| Crystal | Symmetry | Case | Functional | Remark | Net magnetic moment [μB per atom] | measured |
|---|---|---|---|---|---|---|
| ZnSc₂Y | #71 | - | DFT-r2SCAN | - | 0.00 | - |
| InMn₂CsCl₆ | #15 | - | r2SCAN+U+rVV10 | - | 0.00 | - |
| CoLi₅Cl₈ | #65 | - | r2SCAN+U | - | 0.00 | - |
| PtFr₂Sb | #38 | - | r2SCAN+rVV10 | - | 0.00 | - |
| CuFeSc2O5 | P63/mmc | - | r2SCAN+U | - | 0.00 | - |
| Ni₅SrP₂ | #71 | - | DFT-r2SCAN | the magnetic order is undecided | 0.05 | - |
| Mn2Fe3 | P4/mmm | - | DFT-r2SCAN | - | 0.51 | - |
| Y2Ir2Co | Immm | - | BLYP | - | 0.23 | - |
| Zn₅La₄P | #10 | - | DFT-r2SCAN | the magnetic order is undecided | 0.07 | - |
| InRu₃Nb₂ | #123 | - | DFT-r2SCAN | - | 0.00 | - |
| TiSc₂S₄ | #12 | - | DFT-r2SCAN | - | 0.00 | - |
| Sn₂ZnMnO₆ | #146 | - | DFT-PBEsol | - | 0.50 | - |
| Ca2NiAs2 | Cmc21 | - | DFT-r2SCAN | - | 0.00 | - |
| Ba2MnZn2As2O2 | I4/mmm | - | DFT-r2SCAN | - | 0.54 | - |
| Sr2MgMoO6 | Fm-3m | - | DFT-r2SCAN | - | 0.00 | - |
| PtNi | R-3m | spins alternating (11-20) planes | DFT-r2SCAN | - | 0.00 | PtNi (disordered, Fm-3m): saturation moment per atom 0.25 μB (disordered, vibrating sample magnetometer) |